Compound; Functional; Valence offset (film less substrate) [eV]; Conduction offset (film less substrate) [eV]
orthorhombic AlInN₂(010) [wurtzite (10-10)]/cubic Lu₂O₃(100) stack; r²SCAN+rVV10 with HSE06 band edges; 1.04; -2.17